crystal  space group  system  theory  remark  surface energy [J/m²]
Y6ZrO12  R-3  (21-31) surface  DFT (r2SCAN)  may be polar  0.9